Computed values

compound & symmetry & system & theory & remark & result \\
\hline
CsI$_4$Tl & P2$_1$/c & - & r2SCAN+rVV10 & - & vibrational Helmholtz free energy at 50 K 7 meV per atom; vibrational Helmholtz free energy at 100 K -7 meV per atom; vibrational Helmholtz free energy at 200 K -52 meV per atom; vibrational Helmholtz free energy at 298 K -110 meV per atom; vibrational Helmholtz free energy at 600 K -330 meV per atom; vibrational Helmholtz free energy at 1000 K -682 meV per atom \\
hexagonal ZrTa$_4$S$_8$ & #194 & - & r2SCAN meta-GGA & metallic, and in good metals electrons carry most of the heat & B/G 1.54; v$_l$ 5.09 km/s; transverse speed of sound 3.00 km/s; average sound velocity 3.33 km/s; T$_D$ 370 K; minimum phonon thermal conductivity 0.86 W/(m·K) \\
monoclinic Sr$_2$InTaO$_6$ & #12 & nitrogen substituting for oxygen, 8j position, fractional coordinates 0.04, 0.26, 0.3, at the defect's most favourable allowed chemical potentials & r2SCAN with HSE06 band edges & further charges may be stable & defect formation enthalpy with the Fermi energy at midgap 1.95 eV \\
SnGeS2Se2 & Cm & +1% biaxial strain in the (100) plane & rev-vdW-DF2 & - & directional harmonic mean hole mass ⟨1/m$_h$*⟩⁻¹ 0.724 m_e; strain energy 1.803 meV per atom; average in-plane normal stress (+ tensile, − compressive) 1.289 GPa \\
monoclinic Y$_4$Al$_2$O$_9$ & #14 & - & r2SCAN meta-GGA & - & electron effective mass m$_e$* at 33° from the (001) normal 0.49 m_e; electron effective mass along [010] 0.51 m_e; electron mass 33° off the a-axis 0.54 m_e \\
CuCoAl & P-62m & - & DFT (PBEsol) & - & average volume per atom 11.8 Å³/atom \\
cubic Ga$_8$BiAs$_7$ & #216 & - & r2SCAN meta-GGA & - & energy offset between the first and second valence bands 0.00 eV \\
R-3m PdCoO2(01-12) on P63mc ZnO(10-10) & - & - & r2SCAN+rVV10 & - & shortest interatomic distance across the interface 1.96 Å; interface dipole barrier -0.0561 eV \\